Q: What does r²SCAN give for Nb3RuCN2 [Imm2]?
A: The volume of the unit cell (14 atoms) is 164.4 Å³.